crystal	space group	functional	remark	result
Ca₄Ir₂NiPtN₄	Fmmm	PBEsol	-	unit-cell volume (48 atoms) 762.2 Å³
WAl₅	P6₃22	PET-OMat-S (machine-learned potential)	-	unit-cell volume 184.8 Å³; number of atoms in the cell 12
PbBi2O4	C2/c	PBE	-	unit-cell volume 578.2 Å³; number of formula units Z 4
Y₃Ag₂In	P4/mmm	SevenNet-l3i5 (machine-learned potential)	-	unit-cell volume 151.6 Å³; number of atoms in the cell 6
ScGa₅N₆	Cm	PBE	-	unit-cell volume (24 atoms) 293.8 Å³
NiZnAl₄	I4/mcm	r2SCAN	-	unit-cell volume 361.0 Å³; number of formula units Z 4
CuAu-type InGaP₂	-	LDA	-	unit-cell volume 88.95 Å³; number of atoms in the cell 4; volume per atom 22.24 Å³
Sr2ZnBeF8	P21	r2SCAN	-	unit-cell volume (Z = 2) 328.6 Å³; volume per atom 13.69 Å³
Rb₃CoO₂	Pnma	r2SCAN	-	unit-cell volume 585.1 Å³; number of formula units Z 4
Yb₂Pd₅Pt	I4/mmm	LDA	-	unit-cell volume (16 atoms) 245.7 Å³
CaHf(PO₄)₂	Pnma	r2SCAN	-	unit-cell volume (Z = 4) 606.2 Å³
NaSb	P2₁/c	r2SCAN+rVV10	-	unit-cell volume (16 atoms) 466.9 Å³
Sc₂As	P4/nmm	MACE-MPA-0 (machine-learned potential)	-	unit-cell volume (6 atoms) 119.2 Å³
Sc2In2Se	R-3m	r2SCAN	-	unit-cell volume (hexagonal axes, 15 atoms) 359.8 Å³; volume per atom 23.99 Å³
Be₃Mn₄Si₃O₁₂Se	P-43n	PBEsol	not the ground state	unit-cell volume 573.1 Å³; number of formula units Z 2; volume per atom 12.46 Å³
Zr₂PdAu₃	P4mm	r2SCAN	-	unit-cell volume 109.9 Å³; number of atoms in the cell 6